DFT results

BaZrO3 [I4/mcm], F substitutional on O, Wyckoff position 4a (0, 0, 0.25) by hybrid DFT (HSE06) (remark: further charges may be stable) => transition level ε(0/+1) measured from the VBM 4.70 eV, donor ionization energy (0/+1) 0.00 eV
GaAlTe3 [Cc], Te self-interstitial by hybrid DFT (HSE06) => transition level ε(+1/+2) measured from the VBM 0.23 eV, transition level ε(+1/+2) measured down from the CBM 1.18 eV, transition level ε(0/+1) measured from the VBM 0.28 eV, donor ionization energy (0/+1) 1.12 eV
β-Ga2O3 [C2/m], Pt on Ga's site, site 4i at 0.34 0 0.19 by r²SCAN with HSE06 band edges (remark: further charges may be stable) => transition level ε(+1/+2) measured from the VBM 0.54 eV, transition level ε(+1/+2) measured down from the CBM 3.64 eV
BiB2O4F [P32], B vacancy defect, Wyckoff position 3a (0.02, 0.4, 0.45) by r²SCAN with HSE06 band edges (remark: further charges may be stable) => transition level ε(-2/-1) measured from the VBM 2.08 eV, transition level ε(-2/-1) measured down from the CBM 3.87 eV, transition level ε(-3/-2) measured from the VBM 2.15 eV, transition level ε(-3/-2) measured down from the CBM 3.80 eV
HfZrO4 [Pc], La on Hf's site next to Ti on Hf's site, an ordered alloy by DFT (r2SCAN) (remark: the host may rearrange around La_Hf–Ti_Hf(+1); the host may rearrange around La_Hf–Ti_Hf(+2)) => transition level ε(+1/+2) measured from the VBM -0.44 eV
Ba2GeTe2Se2 [P21/m], Se-on-Ge antisite defect by hybrid DFT (HSE06) (remark: further charges may be stable) => transition level ε(0/+2) measured from the VBM 0.28 eV, transition level ε(0/+2) measured down from the CBM 1.27 eV
SbSe2 [C2/m], Sb vacancy defect by r²SCAN+rVV10 with HSE06 band edges => transition level ε(-3/+1) measured from the VBM 0.54 eV, transition level ε(-3/+1) measured down from the CBM 0.67 eV
anatase TiO2 [I41/amd], interstitial Mo by hybrid DFT (HSE06) => transition level ε(+3/+4) measured from the VBM 2.92 eV, transition level ε(+3/+4) measured down from the CBM 0.75 eV
zinc-blende GaAs [F-43m], Ru on Ga's site by r²SCAN with HSE06 band edges => transition level ε(0/+1) measured from the VBM 0.56 eV, donor ionization energy (0/+1) 0.79 eV
Sc2Te3 [Fddd], Zn on Sc's site, site 16g at 0.12 0.12 0.04 by hybrid DFT (HSE06) => acceptor ionization energy (-1/0) 0.00 eV, transition level ε(-1/0) measured down from the CBM 0.61 eV
4H-SiC [P63mc], B on Si's site next to Mg on Si's site by hybrid DFT (HSE06) (remark: B_Si–Mg_Si can rearrange into a lower defect) => transition level ε(-3/-2) measured from the VBM 2.09 eV, transition level ε(-3/-2) measured down from the CBM 1.05 eV
Cd3BeS4 [P-43m], F substitutional on S by hybrid DFT (HSE06) => transition level ε(-1/+1) measured from the VBM 1.89 eV, transition level ε(-1/+1) measured down from the CBM 0.87 eV